DFT (r2SCAN) run on tetragonal MgZn₂Al₂ (I4/mmm, no. 139) finished: nearest-neighbour spacing d(Zn–Zn) = 2.39 angstrom, Zn–Al nearest-neighbor distance = 2.59 angstrom, Mg–Zn nearest-neighbor distance = 3.00 angstrom